{"compound": "Mn3Co5O16", "space_group": "Cm", "method": "r2SCAN+U", "net moment [μB/formula unit]": 0.00}
{"compound": "V4GaTe4Se4", "space_group": "F-43m", "method": "r2SCAN+rVV10", "magnetic moment [μB/formula unit]": 5.00}
{"compound": "Si4As2O11", "space_group": "P1", "method": "DFT-r2SCAN", "total magnetic moment [μB/formula unit]": 0.00}
{"compound": "VLaNaO4", "space_group": "P4/nmm", "method": "DFT-r2SCAN", "net magnetic moment [μB/formula unit]": 0.00}
{"compound": "V2AgO6", "space_group": "P-1", "method": "r2SCAN+U", "magnetic moment [μB/formula unit]": 0.00}
{"compound": "Rh3S8", "space_group": "R-3", "method": "DFT-r2SCAN", "M_tot per f.u. [μ_B]": 0.00}
{"compound": "Zr11N16", "space_group": "P-4", "method": "DFT-r2SCAN", "magnetic moment per formula unit [μB]": 0.00}
{"compound": "PtDyGe2", "space_group": "Immm", "method": "DFT-r2SCAN", "remark": "4f moments left out", "total magnetic moment per formula unit [μB]": 0.00}
{"compound": "Zn3AgBS5", "space_group": "P1", "method": "r2SCANh", "net magnetic moment [μB per formula unit]": 0.00}
{"compound": "PrC16Br2", "space_group": "Imma", "method": "r2SCAN+rVV10", "remark": "4f moments left out", "net magnetic moment [μB/formula unit]": 0.00}
{"compound": "BaPdF4", "space_group": "P42/mmc", "method": "r2SCAN+rVV10", "total spin moment [μB/formula unit]": 0.00}
{"compound": "CaNi4B", "space_group": "P6/mmm", "method": "DFT-r2SCAN", "net moment per formula unit [μB]": 0.00}
{"compound": "Ag2PO4", "space_group": "P-1", "method": "DFT-r2SCAN", "M_tot per f.u. [μ_B]": 0.00}
{"compound": "Pu2ThCeN4", "space_group": "P2/m", "method": "DFT-r2SCAN", "total spin moment [μB per formula unit]": 0.00}
{"compound": "Fe2HfSi2", "space_group": "Pbcm", "method": "DFT-HSE06", "remark": "other calculations of this phase find no net moment", "magnetic moment per formula unit [μB]": 3.04}
{"compound": "GaPdNiMn", "space_group": "F-43m", "method": "DFT-r2SCAN", "magnetic moment [μB/formula unit]": 4.55}
{"compound": "UO2 (uranium dioxide)", "space_group": "Fm-3m", "method": "HSEsol", "remark": "in its own antiferromagnetic order", "total magnetic moment [μB per formula unit]": 0.00}
{"compound": "GaNaRb2As2", "space_group": "Pmma", "method": "rev-vdW-DF2", "magnetic moment [μB per formula unit]": 0.00}
{"compound": "GdNiP2", "space_group": "P4/nmm", "method": "DFT-PBEsol", "remark": "another spin order may be lower", "total spin moment [μB per formula unit]": 7.03}
{"compound": "Mn4P2O9", "space_group": "Pnma", "method": "vdW-DF", "remark": "another spin order may be lower", "magnetic moment [μB/formula unit]": 20.00}
{"compound": "Pd2CoCuAs2", "space_group": "P-4m2", "method": "DFT-HSE06", "remark": "another spin order may be lower", "magnetic moment [μB/formula unit]": 1.48}
{"compound": "Mn3Co6In2Sb", "space_group": "P-3m1", "method": "DFT-r2SCAN", "remark": "another spin order may be lower", "net magnetic moment [μB/formula unit]": 16.38}
{"compound": "VOs", "space_group": "Pm-3m", "method": "DFT-PBE", "net magnetic moment [μB/formula unit]": 0.1}
{"compound": "SrLi2Na2P2", "space_group": "R-3m", "method": "DFT-r2SCAN", "net moment [μB/formula unit]": 0.00}